Calculated properties

r2SCAN+rVV10 predicts that trigonal RhPbCsCl₆ (P312) has a conduction-band effective mass of 5.80 m_e.
r2SCAN+rVV10 gives monoclinic UIn₂TlCl₈ (P2/m) a conduction-band effective mass of 6.00 m_e.
r2SCAN+rVV10 gives ErOBr (P4/nmm) a conduction-band effective mass of 0.55 m_e.
DFT (r2SCAN) gives K2U3O8(TeO3)2 (P-1) a conduction-band effective mass of 37.00 m_e.
r2SCAN+rVV10 gives monoclinic ordered CaBr₀.₅Cl₁.₅ (C2/m) a conduction-band effective mass of 0.92 m_e.
r2SCAN+rVV10 predicts that monoclinic C₁₈H₁₈O₅ (C2) has a conduction-band effective mass of 7.90 m_e.
r2SCAN+rVV10 gives trigonal ordered Ge₀.₅Si₀.₅As₀.₅P₀.₅ (P3m1) a conduction-band effective mass of 0.36 m_e.
DFT (r2SCAN) predicts that monoclinic BiKP₄O₁₂ (P2₁) has a conduction-band effective mass of 2.50 m_e.
r2SCAN+SOC predicts that monoclinic HgAg₂SiSTe₃ (Cm) has a conduction-band effective mass of 0.14 m_e.
PBEsol+D3 gives tetragonal AlCu₂BSe₄ (I4̄) a conduction-band effective mass of 0.21 m_e.
DFT-PBEsol gives In4C2SSe (I-4) a conduction-band effective mass of 0.05 m_e.
r2SCAN+D3(BJ) gives monoclinic C₄H₁₀Se (P2₁) (2 GPa) a conduction-band effective mass of 0.99 m_e.
HSE06+D3(BJ) predicts that orthorhombic PbH₃BrClF (Pnma) (1 GPa) has a conduction-band effective mass of 1.01 m_e.
DFT (LDA) predicts that monoclinic PbB₂SeS₃ (C2) (remark: doubtful) has a conduction-band effective mass of 0.67 m_e.
r2SCAN+rVV10 gives tetragonal Bi₅Ba₈F (I4̄) a conduction-band effective mass of 0.29 m_e.
r2SCAN+rVV10 predicts that monoclinic RbN₂H₆Br (C2/c) has a conduction-band effective mass of 0.41 m_e.
hybrid DFT (HSE06) gives rhombohedral CdUO₄ (R3̄m) a conduction-band effective mass of 3.07 m_e.
DFT-PBEsol predicts that orthorhombic BiCaO₂I (Cmcm) has a conduction-band effective mass of 0.61 m_e.
DFT (r2SCAN) gives lisiguangite (PtCuBiS₃) a conduction-band effective mass of 0.53 m_e.
DFT-PBEsol predicts that tetragonal AlNa₂H₅ (P4/mmm) has a conduction-band effective mass of 0.43 m_e.
r2SCAN+U gives orthorhombic VTiO₄ (C222₁) a conduction-band effective mass of 0.65 m_e.
r2SCAN+rVV10 predicts that C10H17N3O4 (P21) has a conduction-band effective mass of 9.50 m_e.
r2SCAN+U gives monoclinic Co₃Li₅O₈ (C2/m) a conduction-band effective mass of 31.00 m_e.
DFT (LDA) gives triclinic C₁₀H₁₄N₄O₃ (P1̄) a conduction-band effective mass of 1.72 m_e.
DFT (r2SCAN) gives NiWO4 (P2/c) (at 8 GPa) a conduction-band effective mass of 0.99 m_e.
r2SCAN+D3(BJ) gives orthorhombic GaB₃N₄ (Imm2) a conduction-band effective mass of 0.61 m_e.
r2SCAN+rVV10 predicts that orthorhombic AuFrS₂ (Cmcm) has a conduction-band effective mass of 0.76 m_e.
r2SCAN+rVV10 predicts that tetragonal Ga₄MnZnSe₈ (P4̄) has a conduction-band effective mass of 0.27 m_e.
DFT-PBEsol gives monoclinic K₂CP₂ (C2/m) (remark: doubtful) a conduction-band effective mass of 1.21 m_e.
r2SCAN+U+rVV10 predicts that monoclinic InFeRbCl₆ (C2) has a conduction-band effective mass of 8.50 m_e.
DFT (LDA) gives trigonal Al₄Ga₂P₃As₃ (P3m1) a conduction-band effective mass of 0.29 m_e.
PBEsol+D3 gives Rb2CsKAg4Te4 (C2/m) a conduction-band effective mass of 0.08 m_e.